Formula; Theory; Remark; VBM of the film relative to the substrate [eV]; CBM of the film relative to the substrate [eV]
cubic Cu3TaS4 (100) covered by t-ZrO2 (001); r²SCAN+rVV10 with HSE06 band edges; -; -3.73; -0.88
orthorhombic ZnSiN2 (100) covered by orthorhombic ZnGeN2 (100); r²SCAN+rVV10 with HSE06 band edges; -; 0.396; -1.22
F-43m CuCl(110) on P-4m2 Ga2AsP(100) [zincblende (110)], fit 3; HSE06; this method missed its lab check; 0.23; 0.82
rhombohedral CaPdF6 (11-20) covered by tetragonal PtS (110); r²SCAN+rVV10 with HSE06 band edges; -; 3.42; 0.55
cubic KHgF3 (100) covered by trigonal SnS2 (0001); r²SCAN+rVV10 with HSE06 band edges; -; -1.28; -1.17
rhombohedral CsICl2 (11-20) covered by orthorhombic Sb2Se3 (101); r²SCAN+rVV10 with HSE06 band edges; -; 0.77; -1.09
orthorhombic KAuO2 (001) covered by hexagonal WS2 (0001); r²SCAN+rVV10 with HSE06 band edges; -; 0.08; -1.32
I41/amd NbBO4(110) on R-3 MgPdF6(11-20); r²SCAN+rVV10 with HSE06 band edges; -; 1.54; 1.61